Crystal	Space group	Theory	Remark	Result
tetragonal RhCu	P4/nmm	PBEsol	-	cell volume V 50.13 Å³; number of formula units Z 2
Heusler FeCo2Ga	-	HISS	doubtful	cell volume V 198.5 Å³; number of atoms in the cell 16; volume per atom 12.41 Å³
monoclinic Ta4Nb2C5N	Cm	r2SCAN	-	cell volume V (24 atoms) 273.6 Å³; volume per atom 11.40 Å³
NbB4	C2/m	PET-OMat-S (machine-learned potential)	-	cell volume V (Z = 2) 92.22 Å³
orthorhombic CoRhAs2	Pmn21	r2SCAN	-	cell volume V (Z = 2) 115.8 Å³
Zr2HfCN2	I4/mmm	MACE-MPA-0 (machine-learned potential)	-	cell volume V 147.1 Å³; number of formula units Z 2
Ba2LaNbO6	C2/m	PBEsol	-	cell volume V (20 atoms) 318.2 Å³
cubic LiZrRhSn	F-43m	r2SCAN	-	cell volume V (Z = 4) 267.3 Å³
YBe2	Fd-3m	r2SCAN	-	cell volume V (24 atoms) 365.0 Å³
trigonal Mo3N4	P-3m1	r2SCAN	-	cell volume V (Z = 1) 74.48 Å³
orthorhombic In5P4Sb	Imm2	PBEsol	-	cell volume V 540.6 Å³; number of atoms in the cell 20; volume per atom 27.03 Å³
monoclinic VSn2TaTe7Se	Pm	r2SCAN+rVV10	-	cell volume V (Z = 1) 352.1 Å³
Li2ZnSiO4	Pc	HSE06	-	cell volume V 164.0 Å³; number of atoms in the cell 16
monoclinic BiScO4	P2/c	HSE06	-	cell volume V 149.9 Å³; number of formula units Z 2
tetragonal ScCoGa5	P4/mmm	PBE	-	cell volume V 114.2 Å³; number of atoms in the cell 7; volume per atom 16.32 Å³
orthorhombic ReAl6	Cmcm	r2SCAN	-	cell volume V 448.6 Å³; number of atoms in the cell 28; volume per atom 16.02 Å³
tetragonal Cu3SbSe4	I-42m	vdW-DF3-opt1	-	cell volume V (Z = 2) 358.1 Å³; volume per atom 22.38 Å³
NaBaNbS4	P21/c	r2SCAN+rVV10	-	cell volume V (Z = 4) 736.7 Å³
tetragonal La5As4S	I4/m	r2SCAN	-	cell volume V (Z = 2) 578.8 Å³
triclinic BaSrTaNbO7	P1	r2SCAN	-	cell volume V (Z = 1) 208.7 Å³
monoclinic As2Se3	C2/m	PBE+D4	-	cell volume V (20 atoms) 457.8 Å³
CsRhMo2Te6	P-1	r2SCAN+rVV10	-	cell volume V 667.0 Å³; number of atoms in the cell 20; volume per atom 33.35 Å³
cubic Li2PdAl	F-43m	r2SCAN+SOC	-	cell volume V 223.1 Å³; number of formula units Z 4
orthorhombic ScAuSn	Pnma	r2SCAN	-	cell volume V 253.3 Å³; number of atoms in the cell 12